First-principles data

| compound | space group | system | functional | result | lab value |
|---|---|---|---|---|---|
| lanthanum triiodide (LaI3) | P6_3/m | - | r2SCAN+rVV10 | crystal density 5.48 g/cc; energy above the convex hull of competing phases 16 meV/atom; E_coh per atom 3.90 eV atom⁻¹ | LaI3 (Cmcm): cohesive energy = 3.67 eV per atom (heats of formation); LaI3 (orthorhombic, Cmcm): density = 5.6 g/cm³ (298 K) |
| wurtzite magnesium telluride | - | (0001) plane strained biaxially by +2% | PBE | static dielectric constant 8.2 | unstrained MgTe (β, wurtzite, P63mc): static permittivity = 6.1 |